Simulation summary

DFT (r2SCAN) gives Ta5VS4 [Aem2] a unit-cell volume of 710.4 Å³, a number of formula units Z of 4 and a volume per atom of 17.76 Å³.
WC gives hexagonal ordered LaI1.5Br1.5 [P-6] a cell volume V (8 atoms) of 270.6 Å³.
r2SCAN+rVV10 gives (HBr)2(HI) [Cmc21] a conventional cell volume of 576.0 Å³ and a number of formula units Z of 4.
DFT (r2SCAN) gives cubic LaAlO3 a cell volume V of 54.30 Å³ and a number of atoms in the cell of 5.
DFT (r2SCAN) gives trigonal Hf35TlSn3GeC28Sb10 [P3] a unit cell volume (78 atoms) of 1307 Å³ and a volume per atom of 16.76 Å³.
PET-OMat-S (machine-learned potential) gives Co3N [P6322] a unit cell volume of 77.18 Å³, a number of formula units Z of 2 and a volume per atom of 9.648 Å³.
hybrid DFT (HSE06) gives monoclinic Sn2SiSe2S2 [Cm] a volume of the unit cell of 424.9 Å³, a number of formula units Z of 2 and a volume per atom of 30.35 Å³.
DFT (LDA) gives hexagonal LuPt2Al3 [P6/mmm] a unit-cell volume (Z = 1) of 99.23 Å³.
vdW-DF-cx gives Cu3SbSe4 [I-42m] a volume of the unit cell (16 atoms) of 360.3 Å³.
DFT (r2SCAN) gives monoclinic La4Mg3Rh2 [P2/m] a volume of the unit cell (9 atoms) of 250.8 Å³ and a volume per atom of 27.87 Å³.
hybrid DFT (HSE06) gives orthorhombic VRuO4 [Cmmm] a unit cell volume of 117.9 Å³ and a number of formula units Z of 2.
DFT (PBEsol) predicts that GaAlSb2 [P3m1] has a unit cell volume of 347.4 Å³, a number of atoms in the cell of 12 and a volume per atom of 28.95 Å³.
DFT (r2SCAN) predicts that hexagonal V5Ta [P-62m] has a unit cell volume of 86.93 Å³, a number of atoms in the cell of 6 and a volume per atom of 14.49 Å³.
DFT (PBEsol) predicts that orthorhombic SrRuO3 [Imma] has a unit-cell volume (20 atoms) of 238.1 Å³.
r2SCAN+rVV10 gives monoclinic Sr4RhBr3 [P2/c] a unit cell volume (16 atoms) of 529.3 Å³ and a volume per atom of 33.08 Å³.
MACE-MPA-0 (machine-learned potential) gives monoclinic CoPt3CuNi3 [C2] a unit cell volume of 415.5 Å³ and a number of atoms in the cell of 32.
DFT (r2SCAN) predicts that ZnZrN2 [I41/amd] has a unit-cell volume of 185.6 Å³ and a number of atoms in the cell of 16.
DFT (r2SCAN) predicts that tetragonal FeIn31O32 [I4mm] has a unit cell volume (Z = 2) of 2318 Å³.
PET-OMat-S+D3(BJ) (machine-learned potential) gives P2S2Se [R-3m] a unit cell volume (hexagonal axes, Z = 3) of 276.7 Å³ and a volume per atom of 18.44 Å³.
DFT (r2SCAN) predicts that Y2ZrO5 [Cmcm] has a cell volume V (Z = 4) of 500.8 Å³.
LAK gives C15 HfCo2 a volume of the unit cell (24 atoms) of 348.5 Å³ and a volume per atom of 14.52 Å³.
DFT (PBE) gives hexagonal WN [P63mc] a cell volume V of 47.63 Å³ and a number of formula units Z of 2.
rev-vdW-DF2 gives trigonal Ba2CN2H2 [P-3m1] a unit cell volume (Z = 1) of 141.9 Å³.
DFT (r2SCAN) gives rock-salt RaSe [Fm-3m] a unit cell volume of 321.0 Å³, a number of atoms in the cell of 8 and a volume per atom of 40.13 Å³.